Calculated properties

- PdSb in F-43m: r²SCAN cell volume 211.4 Å³, number of atoms in the cell 8, volume per atom 26.42 Å³
- LiCuIn2TeSe3 in Cm: HSE06 volume of the conventional unit cell (Z = 2) 430.4 Å³, volume per atom 26.90 Å³
- Zr2AuAl3 in R-3m: HISS volume of the unit cell (hexagonal axes, Z = 3) 316.0 Å³
- indium(II) sulfide (InS) in C2/m: optB88-vdW cell volume V (24 atoms) 642.9 Å³, volume per atom 26.79 Å³
- Rh4Zn3P in I4/mmm: r²SCAN+SOC volume of the unit cell 208.3 Å³, number of atoms in the cell 16
- W2V3C5 in I-4m2: LDA unit-cell volume 232.5 Å³, number of atoms in the cell 20
- VMnAl2 in F-43m: HSE06 unit cell volume 199.7 Å³, number of atoms in the cell 16
- Ta5Mo2 in R-3m: r²SCAN unit cell volume (hexagonal axes) 362.2 Å³, number of formula units Z 3
- In4P2AsSb in P3m1: PET-OMat-S (machine-learned potential) volume of the unit cell 237.3 Å³, number of formula units Z 1
- Nb2SbO7F in Cmmm: SevenNet-l3i5 (machine-learned potential) cell volume (Z = 2) 275.6 Å³, volume per atom 12.53 Å³
- TlPdF3 in Pm-3m: r²SCAN unit cell volume (Z = 1) 79.50 Å³
- NiPd in P4/mmm: r²SCAN cell volume 76.98 Å³, number of atoms in the cell 6